formula; symmetry; system; functional; result
BaAu2In5; #12; -; DFT-r2SCAN; "states at the Fermi level per eV per atom of its element (Ba 5d) 0.35; states at the Fermi level per eV per atom of its element (Au 5d) 0.086; states at the Fermi level per eV per atom of its element (In 5s) 0.11; states at the Fermi level per eV per atom of its element (In 5p) 0.28"
AgMg2AlTe4; #121; nitrogen-on-tellurium substitution, Δμ at the growth limit of lowest defect ΔH_f; r²SCAN+rVV10 with HSE06 band edges; "formation energy with Fermi level at valence band top (charge 0) 4.07 eV; formation energy with Fermi level at valence band top (charge -1) 4.23 eV"